Computed values

formula; symmetry; method; unit cell volume (24 atoms) [Å³]; volume per atom [Å³]
AgAl(SeO4)2; C2/m; r²SCAN; 311.3; 12.97